NiB4O7 (space group Cmcm) by r²SCAN+U → 11 component of the elastic stiffness tensor in Voigt notation 486 GPa, 12 component of the elastic stiffness tensor in Voigt notation 158 GPa, 13 component of the elastic stiffness tensor in Voigt notation 150 GPa, 22 component of the elastic stiffness tensor in Voigt notation 348 GPa, 23 component of the elastic stiffness tensor in Voigt notation 111 GPa, 33 component of the elastic stiffness tensor in Voigt notation 488 GPa
NiSc6Br10 (space group P-1) by r²SCAN+rVV10 → 24 component of the elastic stiffness tensor in Voigt notation -2.6 GPa, 25 component of the elastic stiffness tensor in Voigt notation -1.3 GPa, 26 component of the elastic stiffness tensor in Voigt notation -6.3 GPa, 34 component of the elastic stiffness tensor in Voigt notation -6.8 GPa, 35 component of the elastic stiffness tensor in Voigt notation -4.4 GPa, 36 component of the elastic stiffness tensor in Voigt notation -0.8 GPa
Ho3Ir3Ga8 (space group Immm) by DFT (r2SCAN) → 44 component of the elastic stiffness tensor in Voigt notation 60.8 GPa, 55 component of the elastic stiffness tensor in Voigt notation 84.6 GPa, 66 component of the elastic stiffness tensor in Voigt notation 52.9 GPa
anorthite (CaAl2Si2O8) (space group P-1, no. 2) by DFT (r2SCAN) → 11 component of the elastic stiffness tensor in Voigt notation 132 GPa, 12 component of the elastic stiffness tensor in Voigt notation 66.5 GPa, 13 component of the elastic stiffness tensor in Voigt notation 55.0 GPa, 22 component of the elastic stiffness tensor in Voigt notation 153 GPa, 23 component of the elastic stiffness tensor in Voigt notation 81.7 GPa, 33 component of the elastic stiffness tensor in Voigt notation 144 GPa